| crystal | space group | functional | result |
|---|---|---|---|
| NaMg2GaO4 | No. 121 | MACE-MPA-0 (machine-learned potential) | unit-cell volume (Z = 2) 205.3 Å³ |
| CdTa2Mo | No. 123 | DFT (LDA) | unit-cell volume 68.06 Å³; number of atoms in the cell 4 |
| H2CdO2 | P-3m1 | DFT (LDA) | unit-cell volume 45.11 Å³; number of formula units Z 1 |
| Mg2CdZnTe4 | No. 121 | LC-ωPBE | unit-cell volume (16 atoms) 504.3 Å³ |
| Rb2SnF6 | No. 164 | DFT-r2SCAN | unit-cell volume 151.3 Å³; number of atoms in the cell 9 |
| Zr6ScGa2N3 | No. 12 | DFT-PBEsol | unit-cell volume 390.2 Å³; number of formula units Z 2; volume per atom 16.26 Å³ |
| HfZrCN | No. 156 | DFT-r2SCAN | unit-cell volume 49.20 Å³; number of atoms in the cell 4 |
| Cs2KPuO5 | Immm | DFT-r2SCAN | unit-cell volume (Z = 2) 374.6 Å³; volume per atom 20.81 Å³ |
| Mg2Ge2AsP3 | No. 5 | DFT-PBEsol | unit-cell volume 361.0 Å³; number of atoms in the cell 16 |
| Pb3SeTe2 | No. 164 | PET-MAD-S 1.6 (machine-learned potential) | unit-cell volume (6 atoms) 199.7 Å³ |
| HgTiTe2 | No. 194 | DFT-r2SCAN | unit-cell volume (8 atoms) 237.6 Å³ |
| β-Mn-type W3Al2C | - | DFT-r2SCAN | unit-cell volume (Z = 4) 321.8 Å³ |
| NpAuSn | No. 216 | r2SCAN+rVV10 | unit-cell volume (12 atoms) 313.2 Å³ |
| Cu2GaAlS4 | No. 1 | DFT-r2SCAN | unit-cell volume (16 atoms) 296.7 Å³; volume per atom 18.55 Å³ |
| La2Ni2In | No. 127 | PET-OMat-S (machine-learned potential) | unit-cell volume 227.3 Å³; number of atoms in the cell 10 |
| AlBPSb | No. 156 | PBEsol+SOC | unit-cell volume 77.36 Å³; number of formula units Z 1 |